HSE06 with spin–orbit coupling gives hole transport in tetragonal In₂TeS₂ in I4₁md a Seebeck coefficient at 600 K and a carrier concentration of 1e+18 cm⁻³ of 724 μV K⁻¹, a Seebeck coefficient at 600 K and a carrier concentration of 1e+19 cm⁻³ of 526 μV K⁻¹, a Seebeck coefficient at 600 K and a carrier concentration of 1e+20 cm⁻³ of 332 μV K⁻¹ and a Seebeck coefficient at 600 K and a carrier concentration of 1e+21 cm⁻³ of 153 μV K⁻¹. r2SCAN with spin–orbit coupling gives hole transport in epsilon-Ag₂V₄O₁₁ in C2/m (remark: The undoped crystal's own electrons and holes change the coefficient by 10 μV/K or more up to 10¹⁸ per cm³ at 600 K and up to 10²⁰ at 900 K, and the second set's often at heavier doping and lower temperature too. Those values, of which some even have their sign reversed, hang on the gap, and on giving electrons and holes the same relaxation time. r2SCAN usually makes a gap too narrow. HSE06 gives these bands a gap of 1.87 eV) a Seebeck coefficient at 600 K and a carrier concentration of 1e+18 cm⁻³ of 412 μV K⁻¹, a Seebeck coefficient at 600 K and a carrier concentration of 1e+19 cm⁻³ of 556 μV K⁻¹, a Seebeck coefficient at 600 K and a carrier concentration of 1e+20 cm⁻³ of 363 μV K⁻¹ and a Seebeck coefficient at 600 K and a carrier concentration of 1e+21 cm⁻³ of 167 μV K⁻¹. HSE06 with spin–orbit coupling predicts that hole transport in orthorhombic RbCu₂TaTe₄ in Ama2 has a Seebeck coefficient at 600 K and a carrier concentration of 1e+18 cm⁻³ of 616 μV K⁻¹, a Seebeck coefficient at 600 K and a carrier concentration of 1e+19 cm⁻³ of 419 μV K⁻¹, a Seebeck coefficient at 600 K and a carrier concentration of 1e+20 cm⁻³ of 229 μV K⁻¹ and a Seebeck coefficient at 600 K and a carrier concentration of 1e+21 cm⁻³ of 84 μV K⁻¹. r2SCAN with spin–orbit coupling predicts that n-type carriers in orthorhombic HgSnS in Cmcm (remark: The undoped crystal's own electrons and holes change the coefficient by 10 μV/K or more up to 10²⁰ per cm³ at 300 K, up to 10²¹ at 600 K and up to 10²¹ at 900 K, and the second set's often at heavier doping and lower temperature too. Those values hang on the overlap, and on giving electrons and holes the same relaxation time. r2SCAN can close a real gap. HSE06 gives these bands no gap) has a Seebeck coefficient at 600 K and a carrier concentration of 1e+18 cm⁻³ of -16 μV K⁻¹, a Seebeck coefficient at 600 K and a carrier concentration of 1e+19 cm⁻³ of -16 μV K⁻¹, a Seebeck coefficient at 600 K and a carrier concentration of 1e+20 cm⁻³ of -24 μV K⁻¹ and a Seebeck coefficient at 600 K and a carrier concentration of 1e+21 cm⁻³ of -24 μV K⁻¹. r2SCAN with spin–orbit coupling gives hole transport in monoclinic InAl₂As₃ in Cc a Seebeck coefficient at 600 K and a carrier concentration of 1e+18 cm⁻³ of 603 μV K⁻¹, a Seebeck coefficient at 600 K and a carrier concentration of 1e+19 cm⁻³ of 406 μV K⁻¹, a Seebeck coefficient at 600 K and a carrier concentration of 1e+20 cm⁻³ of 223 μV K⁻¹ and a Seebeck coefficient at 600 K and a carrier concentration of 1e+21 cm⁻³ of 92 μV K⁻¹. HSE predicts that n-type carriers in triclinic CeHf₇O₁₆ in P1̄ (remark: The electrons are so heavy that they may hop rather than move in bands, which the calculation assumes) has a Seebeck coefficient at 600 K and a carrier concentration of 1e+18 cm⁻³ of -816 μV K⁻¹, a Seebeck coefficient at 600 K and a carrier concentration of 1e+19 cm⁻³ of -617 μV K⁻¹, a Seebeck coefficient at 600 K and a carrier concentration of 1e+20 cm⁻³ of -419 μV K⁻¹ and a Seebeck coefficient at 600 K and a carrier concentration of 1e+21 cm⁻³ of -220 μV K⁻¹. HSE06 with spin–orbit coupling gives n-type carriers in orthorhombic IrGa₂ in Cmcm a Seebeck coefficient at 600 K and a carrier concentration of 1e+18 cm⁻³ of 3 μV K⁻¹, a Seebeck coefficient at 600 K and a carrier concentration of 1e+19 cm⁻³ of 3 μV K⁻¹, a Seebeck coefficient at 600 K and a carrier concentration of 1e+20 cm⁻³ of 3 μV K⁻¹ and a Seebeck coefficient at 600 K and a carrier concentration of 1e+21 cm⁻³ of 6 μV K⁻¹. HSE06 with spin–orbit coupling predicts that holes in In2SiS3 in P-1 has a Seebeck coefficient at 600 K and a carrier concentration of 1e+18 cm⁻³ of 632 μV K⁻¹, a Seebeck coefficient at 600 K and a carrier concentration of 1e+19 cm⁻³ of 435 μV K⁻¹, a Seebeck coefficient at 600 K and a carrier concentration of 1e+20 cm⁻³ of 244 μV K⁻¹ and a Seebeck coefficient at 600 K and a carrier concentration of 1e+21 cm⁻³ of 84 μV K⁻¹. r2SCAN with spin–orbit coupling predicts that n-type carriers in monoclinic CsCu₂ICl₂ in P2₁/m has a Seebeck coefficient at 600 K and a carrier concentration of 1e+18 cm⁻³ of -475 μV K⁻¹, a Seebeck coefficient at 600 K and a carrier concentration of 1e+19 cm⁻³ of -281 μV K⁻¹ and a Seebeck coefficient at 600 K and a carrier concentration of 1e+20 cm⁻³ of -112 μV K⁻¹. HSE06 with spin–orbit coupling gives n-type carriers in covellite CuS in P6₃/mmc a Seebeck coefficient at 600 K and a carrier concentration of 1e+18 cm⁻³ of 9 μV K⁻¹, a Seebeck coefficient at 600 K and a carrier concentration of 1e+19 cm⁻³ of 9 μV K⁻¹ and a Seebeck coefficient at 600 K and a carrier concentration of 1e+21 cm⁻³ of 13 μV K⁻¹. HSE06 with spin–orbit coupling gives hole transport in monoclinic Cu₂CdSiSe₂S₂ in C2 a Seebeck coefficient at 600 K and a carrier concentration of 1e+18 cm⁻³ of 655 μV K⁻¹, a Seebeck coefficient at 600 K and a carrier concentration of 1e+19 cm⁻³ of 458 μV K⁻¹, a Seebeck coefficient at 600 K and a carrier concentration of 1e+20 cm⁻³ of 276 μV K⁻¹ and a Seebeck coefficient at 600 K and a carrier concentration of 1e+21 cm⁻³ of 144 μV K⁻¹. HSE06 with spin–orbit coupling gives holes in Ba2CaBi2 in Cmc21 a Seebeck coefficient at 600 K and a carrier concentration of 1e+18 cm⁻³ of 569 μV K⁻¹, a Seebeck coefficient at 600 K and a carrier concentration of 1e+19 cm⁻³ of 373 μV K⁻¹, a Seebeck coefficient at 600 K and a carrier concentration of 1e+20 cm⁻³ of 190 μV K⁻¹ and a Seebeck coefficient at 600 K and a carrier concentration of 1e+21 cm⁻³ of 57 μV K⁻¹.